Calculated properties

With r2SCAN meta-GGA, we obtain for cubic antiperovskite Mg₃NSb an ω_max(Γ) of the simulation cell of 461.8 cm⁻¹. With r2SCAN meta-GGA, we obtain for IrMg₄PdSi₂ (No. 187) an axial thermal expansivity (1/a)(da/dT) at 300 K of 9.6 10⁻⁶/K, a b-axis CTE at 300 K of 9.6 10⁻⁶/K and a linear thermal expansion coefficient along the c axis at 300 K of 15.5 10⁻⁶/K. Calculations on C₄N₆Zn (No. 62) with r2SCAN+rVV10 yield a m_h* along b of 6.3 m_e and a m_h* along a of 7.5 m_e. Calculations on Al₂Fe₃Nb (No. 12) with r2SCAN meta-GGA yield an intraband plasma frequency of 2.23 eV, a r.m.s. Fermi speed of 2.03 ×10⁵ m/s, a product of resistivity and mean free path of 22.2 ×10⁻¹⁶ Ω m², a minimum plasma energy ħω_p of 1.30 eV, a maximum Drude plasma frequency of 2.91 eV and a ρλ along the most favorable axis of 13.9 ×10⁻¹⁶ Ω m². Calculations on LiNdGe (P-62m) with HSE06 hybrid DFT yield an intrinsic Seebeck coefficient along the c axis at 300 K of -47 uV/K, an intrinsic Seebeck coefficient along the c axis at 600 K of -52 uV/K and an intrinsic Seebeck coefficient along the c axis at 900 K of -45 uV/K. Calculations on CuHfS₄Ti (No. 74) with r2SCAN meta-GGA yield a bulk modulus B of 90 GPa. With r2SCAN+rVV10, we obtain for C10H10N2 (Fdd2) a density-of-states mass of conduction electrons of 6.5 m_e, a conduction band effective density of states N_c at 300 K of 4.2e+20 per cm³, a splitting between the lowest and second-lowest conduction bands of 0.00 eV, a m_h* of 1.8 m_e, a m_h* (DOS) of 8.4 m_e and a 300 K effective density of valence-band states N_V of 6.1e+20 per cm³. With GGA-PBEsol, we obtain for Co3Ag2Cu3 (P3m1) (remark: without LO-TO splitting) a maximum zone-center phonon frequency (no LO-TO splitting) of 307 cm⁻¹.